Crystal	Symmetry	Method	Result
MoNi₂P₂	P3̄m1, no. 164	GGA-PBEsol	volume of the conventional unit cell 63.99 Å³; number of atoms in the cell 5
NaGaSnO4	P21/m	r²SCAN	cell volume 182.1 Å³; number of formula units Z 2